With r²SCAN+D3(BJ), we obtain for orthorhombic W2CSi (space group Pmc21) (on the lattice of Ti2CSi) a DOS near EF (about ±0.2 eV) of 0.474 states/eV per atom.
Calculations on tetragonal Pb2ZnCdSb4 (space group I-4) with AM05 yield a DOS near EF (about ±0.2 eV) of 0.134 states/eV per atom.